Calculated properties

r2SCAN run on Ba2Ca4Sr5 (C2/m, monoclinic) finished: asymmetry parameter η of the Ba EFG tensor = 0.58